Q: What does LDA give for LiAuSe (space group Cmcm) (remark: doubtful: it relaxed to a cell whose proportions differ from the given one's by over 8%)?
A: The unit cell volume (Z = 4) is 278.8 Å³.

Q: What does r²SCAN give for TaRuCoPt (space group Pmmm)?
A: The unit cell volume is 55.88 Å³ and the number of formula units Z is 1.

Task: estimate the r²SCAN result for Rh2Pt9Au (space group P4/mmm).
Answer: unit cell volume (Z = 1) 183.5 Å³ and volume per atom 15.29 Å³

Task: estimate the r2SCAN+D3(BJ) result for ZrVS4 (space group P2/m).
Answer: unit cell volume (Z = 1) 120.1 Å³ and volume per atom 20.02 Å³

Q: What does r²SCAN give for Li2ZnBr2I2 (space group P1)?
A: The unit cell volume is 218.7 Å³, the number of formula units Z is 1 and the volume per atom is 31.24 Å³.

Task: estimate the GGA-PBEsol result for BaSrZrS4 (space group I4mm).
Answer: unit cell volume 367.6 Å³, number of atoms in the cell 14 and volume per atom 26.26 Å³

Q: What does optB88-vdW give for tetragonal GeS2 (space group I-42d)?
A: The unit cell volume is 283.6 Å³ and the number of formula units Z is 4.

Task: estimate the HSE06 result for B2Al4Sb5As (space group P3m1).
Answer: unit cell volume 292.9 Å³ and number of formula units Z 1

Q: What does GGA-PBEsol give for Pt?
A: The unit cell volume (4 atoms) is 59.89 Å³.

Q: What does GGA-PBE give for NaCl-type KI?
A: The unit cell volume (Z = 4) is 366.9 Å³.

Q: What does MACE-MPA-0+D3(BJ) (machine-learned potential) give for ZrO2 (space group P4_2/nmc)?
A: The unit cell volume (6 atoms) is 69.18 Å³.

Q: What does r²SCAN give for 4H-GaSb?
A: The unit cell volume (Z = 4) is 230.4 Å³.

Q: What does LDA give for TaAl (space group Cmmm)?
A: The unit cell volume (Z = 2) is 64.21 Å³.

Task: estimate the HSE06 result for Ba2SnGeO6 (space group P4/mmm).
Answer: unit cell volume (10 atoms) 129.8 Å³

Task: estimate the r2SCAN+rVV10 result for Rb2KBi (space group P6_3/mmc).
Answer: unit cell volume (Z = 2) 383.6 Å³

Q: What does PET-MAD-S 1.6 (machine-learned potential) give for Sr2F2ClBr (space group P4mm)?
A: The unit cell volume is 126.4 Å³ and the number of formula units Z is 1.

Q: What does GGA-PBEsol give for Sc4TeS3Se (space group P-1)?
A: The unit cell volume is 370.6 Å³ and the number of formula units Z is 2.

Task: estimate the SevenNet-0 (machine-learned potential) result for MgTlO6I (space group P312).
Answer: unit cell volume (Z = 1) 113.8 Å³

Task: estimate the HSE06 result for Zr4PtCu (space group Cmmm).
Answer: unit cell volume (Z = 2) 237.0 Å³ and volume per atom 19.75 Å³

Task: estimate the r2SCAN+rVV10 result for V3Ni2 (space group C2/c).
Answer: unit cell volume 238.3 Å³ and number of atoms in the cell 20

Task: estimate the PET-MAD-S 1.6 (machine-learned potential) result for cotunnite-type CaF2.
Answer: unit cell volume 147.7 Å³ and number of formula units Z 4

Q: What does r²SCAN give for NaSi2N3 (space group Cmc21)?
A: The unit cell volume (24 atoms) is 253.0 Å³ and the volume per atom is 10.54 Å³.

Q: What does HSE06+D3 give for C16H4F6P2Se2 (space group P-1)?
A: The unit cell volume (30 atoms) is 395.7 Å³.

Task: estimate the r²SCAN result for ZrAuAl (space group P63/mmc).
Answer: unit cell volume (Z = 4) 221.8 Å³

Q: What does PET-OMat-S (machine-learned potential) give for ZrHf2SiC4 (space group R3m)?
A: The unit cell volume (hexagonal axes, Z = 3) is 279.9 Å³.

Q: What does HSE06 give for NbZn2 (space group I4/mmm)?
A: The unit cell volume is 92.45 Å³, the number of formula units Z is 2 and the volume per atom is 15.41 Å³.

Task: estimate the LDA result for CuSnAl2S5 (space group P3m1).
Answer: unit cell volume (9 atoms) 157.4 Å³

Q: What does PET-OMat-S (machine-learned potential) give for Cd2Zn3S2Se3 (space group R3m)?
A: The unit cell volume (hexagonal axes) is 738.1 Å³, the number of formula units Z is 3 and the volume per atom is 24.60 Å³.

Task: estimate the GGA-PBEsol result for CaCuAlSb2 (space group P3m1).
Answer: unit cell volume 126.3 Å³ and number of formula units Z 1

Task: estimate the revTPSS result for CeNi6Zn6 (space group Immm).
Answer: unit cell volume 337.7 Å³ and number of formula units Z 2

Q: What does MACE-MPA-0 (machine-learned potential) give for Sr2LaNbO6 (space group C2/m)?
A: The unit cell volume is 312.2 Å³, the number of atoms in the cell is 20 and the volume per atom is 15.61 Å³.

Task: estimate the PET-OMat-S (machine-learned potential) result for Hg3MgSe4 (space group R3m).
Answer: unit cell volume (hexagonal axes) 715.4 Å³ and number of formula units Z 3